trigonal NbMo3Se6Te2 (P3m1, no. 156), under 4 GPa by rev-vdW-DF2 -> electronic DOS in a window of about ±0.4 eV centered on the Fermi energy 0.312 states/eV per atom
orthorhombic RbSrInTe3 (Cmcm, no. 63) by r2SCAN+rVV10 -> Vzz at the Rb nucleus 1.24 ×10²¹ V/m², η of the EFG at Rb 0.15, absolute value of eQV_zz/h at the rubidium nucleus 3.99 MHz, highest Rb NQR frequency 2.00 MHz, Vzz at the Sr nucleus 2.87 ×10²¹ V/m², η of the EFG at Sr 0.30
ZrC2O5 (P-1) by r2SCAN+rVV10 -> density ρ 3.31 g cm⁻³, energy above the convex hull of competing phases 96 meV per atom, cohesive energy per atom 6.56 eV atom⁻¹, DOS(EF) 0.01 per eV per atom
triclinic RbSnSe2S (P-1, no. 2), for T = 300 K by r2SCAN+rVV10 -> phonon frequency below which 50% of the heat is carried for a grain size of 100 nm 30 cm-1, phonon frequency below which 90% of the heat is carried for a grain size of 100 nm 148 cm-1
monoclinic Na4EuSi2Po6 (C2, no. 5) by r2SCAN+rVV10 -> magnetisation μ0M 0.19 T
cubic Na3CeF8 (Pm-3m, no. 221) by r²SCAN -> imaginary part of the dielectric constant due to interband transitions at 0.5 eV 3.1, imaginary part of the dielectric constant due to interband transitions at 0.75 eV 0.24, imaginary part of the dielectric constant due to interband transitions at 1 eV 0.34, imaginary part of the dielectric constant due to interband transitions at 1.25 eV 0.48, imaginary part of the dielectric constant due to interband transitions at 1.5 eV 0.04, imaginary part of the dielectric constant due to interband transitions at 2 eV 0.07
rhombohedral LaYMg2Au4 (R-3m, no. 166) by r²SCAN -> N_5d(EF) of La in states/(eV·La atom) 1.21, N_4f(EF) of La in states/(eV·La atom) 0.12, N_4d(EF) of Y in states/(eV·Y atom) 1.09, N_5d(EF) of Au in states/(eV·Au atom) 0.063
monoclinic CsRbGaAlSe4 (C2, no. 5) by r²SCAN -> density ρ 3.90 g cm⁻³, energy above the convex hull of competing phases 17 meV per atom, cohesive energy per atom 3.50 eV atom⁻¹
double perovskite La2ZnIrO6 by r²SCAN -> bulk/shear modulus ratio 3.40, longitudinal acoustic velocity 5.32 km/s, transverse sound velocity 2.44 km/s, average elastic wave velocity vm 2.75 km/s, TD 352 K, minimum lattice thermal conductivity 1.0 W m⁻¹ K⁻¹
KBiF6 (R-3) by r²SCAN -> calculated band gap 3.55 eV
monoclinic La2RhAu2 (C2/m, no. 12) by r²SCAN -> C11 85.2 GPa, C12 58.0 GPa, C13 64.2 GPa, C22 110 GPa, C23 64.5 GPa, C33 96.3 GPa
Ca3Pt2Si4 (C2/m) by r²SCAN -> Pt 5d orbital occupancy per atom 9.2, occupied Pt 5d band center relative to the Fermi level -3.94 eV, Si 3p orbital occupancy per atom 3.3, occupied Si 3p band center relative to the Fermi level -3.21 eV
MgS1−xSex (x = 0.1875)/GaAs, pseudomorphic on GaAs(110) by HSE06 + SOC (remark: this method failed a lab check: barrier for electrons) -> conduction band lineup (GaAs measured from MgS0.8125Se0.1875) -0.464 eV
Cu2O(SO4) (C2/m) by HSE06 -> calculated band gap 3.48 eV
alpha-DyAl3 by r²SCAN -> color coordinate L* 82, CIELAB a* 0.00, CIELAB b* (+ yellow, − blue) -1, CIELAB chroma 1
monoclinic Na5InGe2 (P21/m, no. 11) by r²SCAN -> In 5s orbital occupancy per atom 1.2, normalized first moment of the occupied In 5s projected density of states about the VBM -5.71 eV, In 5p orbital occupancy per atom 2.2, normalized first moment of the occupied In 5p projected density of states about the VBM -2.52 eV, Ge 4s orbital occupancy per atom 1.6, normalized first moment of the occupied Ge 4s projected density of states about the VBM -7.57 eV
cubic Si(100) covered by monoclinic Bi2Se3O10(110), fit 2 by r2SCAN+rVV10 -> interfacial work of separation 1.16 J m⁻², shortest nearest-neighbor distance across the interface 1.71 angstrom, interface dipole barrier -0.313 eV
Sc2CoCuGa4 (Amm2) by r²SCAN -> N_3d(EF) of Sc in states/(eV·Sc atom) 0.58, N_3d(EF) of Co in states/(eV·Co atom) 0.79, N_3d(EF) of Cu in states/(eV·Cu atom) 0.070, N_4s(EF) of Ga in states/(eV·Ga atom) 0.019, N_4p(EF) of Ga in states/(eV·Ga atom) 0.21
rock-salt MgO(100) covered by cubic Y2O3(110) by r2SCAN+rVV10 -> interfacial work of separation 0.93 J m⁻², shortest nearest-neighbor distance across the interface 2.10 angstrom, interface dipole barrier -0.39 eV
rhombohedral In2Al3P2As3 (R3m, no. 160) by PET-MAD-S 1.6 (machine-learned potential) -> VRH shear modulus G 35.54 GPa, Hill-averaged Young's modulus 90.45 GPa, C11 119.3 GPa, C12 42.75 GPa, C13 34.59 GPa, C33 134.4 GPa
rhombohedral thallium bismuth selenide (R-3m, no. 166), (0001)-oriented surface by r²SCAN -> E_vac − E_VBM 4.35 eV
RaThN2 (P63/mmc) by r²SCAN -> energy above the convex hull 0.0 meV per atom, cohesive energy per atom 5.53 eV atom⁻¹, density ρ 9.86 g cm⁻³, ΔEf with SOC -1.290 eV atom⁻¹
hexagonal La3Co (P63/mcm, no. 193) by r²SCAN -> average La Bader charge 0.54 e, average Co Bader charge -1.46 e
tetragonal YSc2Pd3 (P4/mmm, no. 123) by GGA-PBEsol -> electronic DOS in a window of about ±0.2 eV centered on the Fermi energy 0.674 states/eV per atom